Computed values

r²SCAN predicts that Sr$_{2}$InRuO$_{6}$ (#12) has a second-order elastic constant C$_{46}$ of -4.7 GPa. MACE-MPA-0 (machine-learned potential) gives Y4AsP2Te (Cmmm) a lowest q = 0 optical phonon frequency ν$_{opt}$ (minus sign if imaginary) of 80.20 cm-1. r²SCAN gives K2TaPN4 (I-4) a Bader volume averaged over K sites of 19.5 Å3, a Bader volume averaged over Ta sites of 12.1 Å3, a Bader volume averaged over P sites of 3.5 Å3 and a Bader volume averaged over N sites of 18.1 Å3. r2SCAN+rVV10 with HSE06 band edges gives Ni on Ge's site in Ge4Te3Se (R3m) (site 9b at 0.16 0.84 0.33, in the growth that favours it most) a midgap formation energy of 0.33 eV. r2SCAN+rVV10 predicts that ZrSn2Se4 (Pbam) (no spin) has a ΔE$_{f}$ of -0.91 eV atom⁻¹. r²SCAN predicts that BiTa7O19 (P-6c2) (remark: signs depend on the cell's orientation) has an electronic term of the EO tensor element r$_{22}$ of 0.20 pm/V. HSE06 gives P substituting for S (PS) in Ag$_{4}$TeO$_{4}$S (#198) (1 of 4 replaced) (remark: doubtful: the cell isn't fully relaxed) a calculated largest spacing between adjacent energy levels near the Fermi level of 1.323 eV and a calculated energy gap between occupied and unoccupied states of 0.000 eV. r2SCAN shifted to the HSE06 gap gives AgCuHfSe3 (Cmcm) an a-axis refractive index at 589 nm of 4.13, a refractive index n$_{b}$ at 589 nm of 3.50 and a refractive index along the c axis at 589 nm of 4.50. HSE06 gives Mn on Ti's site in TiSi2O6 (C2/c) a (-/0) CTL above the VBM of 2.69 eV, a (-/0) CTL below the CBM of 2.53 eV, a (2-/-) CTL above the VBM of 4.37 eV and a (2-/-) CTL below the CBM of 0.84 eV. HSE06 predicts that luzonite-type In$_{3}$GaAs$_{4}$ (110) (#215) (terminated by As over 2 In, from the bulk band edges) has an E$_{vac}$ − E$_{CBM}$ of 4.59 eV. r²SCAN predicts that Tm$_{2}$Mo$_{2}$C$_{3}$ (#12) has a bare Drude plasma energy of 2.72 eV, an unscreened plasma energy (minimum over polarisation directions) of 2.07 eV, an energy of the lowest plasmon mode of 17.80 eV, a percentage of solar radiation absorbed by an opaque slab of 51 %, a fraction of daylight transmitted by a 10-nm-thick film of 31 % and a spectral width of the indefinite-permittivity range of 0.00 eV. r2SCAN+rVV10 predicts that Hf-Al-O-N glass (cation ratio Hf:Al = 59:41, N/(N+O) = 0.46) (remark: a learned potential made the glass; this method failed its lab check; its conductivities tend to be low) has a thermal conductivity at 100 K from Allen-Feldman theory of 0.333 W/m·K, a thermal conductivity at 150 K from Allen-Feldman theory of 0.476 W/m·K, a thermal conductivity at 200 K from Allen-Feldman theory of 0.596 W/m·K, a thermal conductivity at 250 K from Allen-Feldman theory of 0.689 W/m·K, a thermal conductivity at 400 K from Allen-Feldman theory of 0.851 W/m·K and a thermal conductivity at 500 K from Allen-Feldman theory of 0.904 W/m·K. r2SCAN+U predicts that V$_{6}$O$_{7}$F$_{5}$ (#1) has a K/μ of 2.22, a longitudinal acoustic velocity of 8.04 km s⁻¹, a v$_{t}$ of 4.27 km s⁻¹, a Debye velocity of 4.77 km s⁻¹, a characteristic Debye temperature Θ of 644 K and a κ$_{min}$ of 1.9 W/m·K. r²SCAN predicts that TiZn2 (Fd-3m) has a calculated band gap of 0.00 eV. r2SCAN+rVV10 gives SrIn$_{2}$P$_{2}$(0001)/Rb$_{2}$Se(111) a work of separation per unit area of 0.38 J/m2, a minimum interfacial distance of 2.82 Å and a dipole-induced potential shift at the interface of 3.49 eV. r2SCAN+rVV10 predicts that PbS (lead sulfide) (#194) has a Bader volume averaged over Pb sites of 28.7 Å3 and a Bader volume averaged over S sites of 33.6 Å3.